## C2H7O2N3 in P-1, No. 2
r²SCAN+rVV10 results
second-order elastic constant C44: 11.9 GPa
second-order elastic constant C55: 11.8 GPa
second-order elastic constant C66: 19.4 GPa
second-order elastic constant C14: -1.1 GPa
second-order elastic constant C15: 0.3 GPa
second-order elastic constant C16: 4.0 GPa

## Y5MgAl4 in P4/mmm
r2SCAN meta-GGA results
second-order elastic constant C11: 82.4 GPa
second-order elastic constant C12: 50.8 GPa
second-order elastic constant C13: 50.4 GPa
second-order elastic constant C33: 80.6 GPa
second-order elastic constant C44: 67.9 GPa
second-order elastic constant C66: 63.9 GPa